Computed values

Crystal	Symmetry	Method	Largest purely electronic Pockels coefficient r<sub>el</sub> [pm/V]
Mg2AuInSe4	I-42m	r²SCAN and r²SCAN+rVV10	0.48